Task: estimate the DFT (LDA) result for germanium selenide [Pmmn] (remark: doubtful).
Answer: unit cell volume 87.78 Å³ and number of formula units Z 2

Task: estimate the r2SCAN+rVV10 result for PdGa2Se4 [P4_2/mnm].
Answer: unit cell volume (28 atoms) 647.9 Å³

Q: What does r2SCANh give for PdZn15Ge8Si8As32 [P-4]?
A: The unit cell volume (64 atoms) is 1400 Å³.

Q: What does DFT-r2SCAN give for Ca9Mo2O9 [I4/mmm]?
A: The unit cell volume (40 atoms) is 563.2 Å³.

Q: What does DFT-PBEsol give for RhCu5 [Cmmm]?
A: The unit cell volume (Z = 2) is 141.2 Å³.

Q: What does r2SCAN+rVV10 give for Ag2CuO(SeO3) [P-1]?
A: The unit cell volume (80 atoms) is 1061 Å³.

Q: What does DFT-r2SCAN give for Au [R-3m]?
A: The unit cell volume (hexagonal axes, 9 atoms) is 158.0 Å³.

Task: estimate the MACE-MPA-0 (machine-learned potential) result for PtCoO2 delafossite.
Answer: unit cell volume (hexagonal axes, Z = 3) 130.4 Å³

Q: What does DFT-HSE06 give for rocksalt lead selenide [Fm-3m]?
A: The unit cell volume (Z = 4) is 235.2 Å³.

Task: estimate the DFT-HSE06 result for Ag12Bi3Sn [P4/mmm].
Answer: unit cell volume 324.4 Å³ and number of formula units Z 1

Task: estimate the DFT-r2SCAN result for CdAl2SeS3 [P21].
Answer: unit cell volume (Z = 2) 330.1 Å³ and volume per atom 23.58 Å³

Q: What does DFT-r2SCAN give for Zr4N [Cmce]?
A: The unit cell volume is 390.6 Å³ and the number of formula units Z is 4.

Task: estimate the DFT-PBE result for molybdenum [Im-3m].
Answer: unit cell volume (2 atoms) 31.66 Å³

Q: What does optPBE-vdW give for Zr4Zn2ON [Amm2]?
A: The unit cell volume is 253.1 Å³ and the number of atoms in the cell is 16.

Task: estimate the r2SCAN+D3(BJ) result for TaNbWS6 [Cm].
Answer: unit cell volume (18 atoms) 347.9 Å³

Task: estimate the DFT-r2SCAN result for GdOs4Sb12 [Im-3].
Answer: unit cell volume (Z = 2) 818.7 Å³ and volume per atom 24.08 Å³

Q: What does PET-MAD-S 1.6 (machine-learned potential) give for In8Sb2AsP3 [Pm]?
A: The unit cell volume is 341.9 Å³, the number of formula units Z is 1 and the volume per atom is 24.42 Å³.

Q: What does DFT-r2SCAN give for Ta3Nb2MoC6 [P3m1]?
A: The unit cell volume is 132.7 Å³ and the number of atoms in the cell is 12.

Q: What does r2SCAN+rVV10 give for KLaTeSe [R3m]?
A: The unit cell volume (hexagonal axes) is 419.5 Å³ and the number of formula units Z is 3.

Q: What does MS2 give for PtAg [P-6m2]?
A: The unit cell volume is 31.28 Å³ and the number of formula units Z is 1.

Q: What does r2SCAN+D3(BJ) give for C2F6Se [P21/m] (remark: doubtful: two programs disagree under rev-vdW-DF2)?
A: The unit cell volume is 247.1 Å³ and the number of atoms in the cell is 18.

Q: What does DFT-PBEsol give for Lu2HfIn5 [Cmmm]?
A: The unit cell volume (Z = 2) is 362.6 Å³.

Q: What does DFT-r2SCAN give for Y4Al2O [I4/mmm]?
A: The unit cell volume is 337.6 Å³ and the number of formula units Z is 2.

Q: What does DFT-PBEsol give for post-perovskite CaPtO3?
A: The unit cell volume (20 atoms) is 225.7 Å³.

Task: estimate the DFT-r2SCAN result for Sc2MgIn [Fm-3m].
Answer: unit cell volume (16 atoms) 358.2 Å³ and volume per atom 22.39 Å³

Q: What does PET-OMat-S (machine-learned potential) give for MnPt2Sb [Fm-3m]?
A: The unit cell volume (Z = 4) is 275.4 Å³.

Q: What does DFT-r2SCAN give for CaIn2O2 [Cm]?
A: The unit cell volume (150 atoms) is 2512 Å³ and the volume per atom is 16.75 Å³.

Task: estimate the DFT-r2SCAN result for PrPd2In7 [I4/mmm].
Answer: unit cell volume (20 atoms) 469.0 Å³

Task: estimate the SevenNet-0+D3(BJ) (machine-learned potential) result for zinc gallate spinel.
Answer: unit cell volume (Z = 8) 593.9 Å³

Q: What does rMS-RPBEl give for Ba2SrNa [F-43m]?
A: The unit cell volume is 965.0 Å³ and the number of formula units Z is 4.

Task: estimate the r2SCAN+rVV10 result for SrAgScTe3 [Cmcm].
Answer: unit cell volume 691.2 Å³, number of formula units Z 4 and volume per atom 28.80 Å³

Q: What does GFN1-xTB (tight binding) give for WZ indium phosphide?
A: The unit cell volume is 106.8 Å³, the number of atoms in the cell is 4 and the volume per atom is 26.71 Å³.